{"formula": "Bi4Te5S", "sg": "Cm, monoclinic", "case": "(010) slab", "xc": "the study of adsorption in HSE06+D4 (starting from r2SCAN+rVV10's structures)", "CO adsorption energy (HSE06+D4) [eV]": -0.26}
{"formula": "Al2MgSiN4", "sg": "Pmn2_1, orthorhombic", "case": "(010) slab, slab: large", "xc": "the study of adsorption in HSE06+D4 (starting from r2SCAN+rVV10's structures)", "CO adsorption energy (HSE06+D4) [eV]": -1.08}
{"formula": "Mo3Au2N2", "sg": "P-3m1", "case": "(0001) surface", "xc": "the study of adsorption in HSE06+D4 (starting from r2SCAN's structures)", "CO adsorption energy (HSE06+D4) [eV]": -0.61}
{"formula": "CdAg2SiTe3Se", "sg": "Cm, monoclinic", "case": "(010) slab", "xc": "the study of adsorption in HSE06+D4 (starting from r2SCAN+rVV10's structures)", "CO adsorption energy (HSE06+D4) [eV]": -0.42}